Computed values

compound & symmetry & system & method & result \\
\hline
MgAg5In2 & #139 & - & DFT (r2SCAN) & ρλ along the worst axis 11.1 ×10⁻¹⁶ Ω m² \\
Zr4V3CrAs4(111) slab & #6 & - & DFT (r2SCAN) & γ_surf 1.87 J/m^2 \\
LaRh0.5Cu0.5Ge2 & #63 & random solid solution & DFT (r2SCAN) & formation energy -0.81 eV atom⁻¹ \\
PtN2S2 & #12 & substitutional Si on the N site & DD-RSH-CAM & (3+/1+) defect level above the top of the valence band 0.09 eV; (3+/1+) defect level below the bottom of the conduction band 3.00 eV; (1+/0) defect level above the top of the valence band 2.07 eV; donor ionization energy (1+/0) 1.01 eV; acceptor ionization energy (0/1-) 2.36 eV; (0/1-) defect level below the bottom of the conduction band 0.73 eV \\
2H-BaNiO3 & - & (10-10) in-plane biaxial strain of -1.5% & r2SCAN+rVV10 & E_strain 4.568 meV atom⁻¹; half-trace of the in-plane stress tensor (compression negative) -3.852 GPa \\
Sr2Ag(AsO4)2 & #12 & - & DFT (r2SCAN) & mh* along b 2.3 m₀; mh* (2° from a) 3.4 m₀; hole eff. mass (2° from ab-plane normal) 41 m₀ \\
TiPdSb & #62 & - & DFT (r2SCAN) & density of states at the Fermi level with spin-orbit coupling 0.39 per eV per atom \\
Zn5Te4S & #44 & - & r2SCAN + spin-orbit coupling & intrinsic Seebeck coefficient at 900 K -356 μV/K \\
Fr6BaCl8 & #225 & - & r2SCAN+rVV10 & formation energy -2.35 eV atom⁻¹ \\
SnF3(100) [Fm-3m]/Si(100) [Fd-3m] stack & - & - & r2SCAN+rVV10 & shortest film–substrate distance 1.65 Å \\
Ru(NH3)2(NO)Cl3 & #14 & - & r2SCAN+rVV10 & average volume per atom 12.6 Å³/atom \\
CsTlPbS2 & #12 & - & r2SCAN+rVV10 & Cs 5p electron count per atom (filled states) 5.9; DOS-weighted average of E − E_VBM over occupied Cs 5p states -8.82 eV; Tl 6s electron count per atom (filled states) 1.8; DOS-weighted average of E − E_VBM over occupied Tl 6s states -4.81 eV; Tl 6p electron count per atom (filled states) 1.1; Pb 6s electron count per atom (filled states) 1.9 \\
Ag2TlPBr6 & #148 & - & AM05 & formation energy -0.41 eV atom⁻¹ \\
Y5Ru2Bi & I4/mcm & - & DFT (r2SCAN) & density of states at the Fermi level with spin-orbit coupling 0.88 per eV per atom \\
KInO(100) slab & #12 & - & r2SCAN+rVV10 & γ_surf 0.35 J/m^2 \\
LaIn3S6 & #11 & - & DFT (r2SCAN) & elastic constant C44 19.8 GPa; elastic constant C55 26.3 GPa; elastic constant C66 35.3 GPa; elastic constant C15 7.3 GPa; elastic constant C25 2.3 GPa; elastic constant C35 2.6 GPa \\
Sr2YAsO6 & #148 & - & hybrid DFT (HSE06) & calculated Eg (direct) 5.75 eV; calculated band gap including spin-orbit coupling 5.75 eV \\
Y6Pd2LiHg3 & #107 & - & DFT-PBEsol & formation energy -0.60 eV atom⁻¹ \\
K3AlSe3 & #14 & - & r2SCAN+rVV10 & main component Vzz of the EFG tensor at Al 1.50 ×10²¹ V/m²; ηQ(Al) 0.69; magnitude of the Al quadrupole coupling constant 5.32 MHz; highest-frequency Al NQR line 1.48 MHz \\
Cu2Au & #65 & - & DFT (r2SCAN) & transport spin polarisation Pt (negative for minority spin) 0.00 %; minimum plasma frequency over all directions 7.54 eV; largest plasma energy ħω_p along any direction 8.19 eV; electron mean free path–resistivity product λρ_0 9.2 10⁻¹⁶ Ω m²; resistivity × electron MFP, best axis 8.4 10⁻¹⁶ Ω m²; resistivity–mean free path product along the least favorable axis 9.7 10⁻¹⁶ Ω m² \\
CsBi & #14 & - & r2SCAN+rVV10 & Cs 5p electron count per atom (filled states) 6.0; DOS-weighted average of E − E_VBM over occupied Cs 5p states -9.81 eV; Bi 6s electron count per atom (filled states) 1.8; DOS-weighted average of E − E_VBM over occupied Bi 6s states -10.34 eV; Bi 6p electron count per atom (filled states) 3.8; DOS-weighted average of E − E_VBM over occupied Bi 6p states -1.66 eV \\
Y3ONS2 & #12 & - & DFT (r2SCAN) & electron effective mass 1.10 m₀ \\
Zr5O2 & C2/c & - & DFT (r2SCAN) & formation energy -1.72 eV atom⁻¹ \\
Sr2RhCu2 & #71 & - & DFT (r2SCAN) & unscreened Drude ħω_p 3.94 eV; lowest of the three principal unscreened plasma energies 2.67 eV; lowest volume plasmon energy Ep 6.07 eV; plasmonic quality factor −ε1/ε2 at 633 nm 0.19; solar absorptance of an opaque sample 46 %; visible transmittance T_vis at a film thickness of 10 nm 34 % \\